{"formula": "MgZn2O3", "sg": "Immm", "xc": "r²SCAN", "unit-cell volume (Z = 2) [Å³]": 127.0}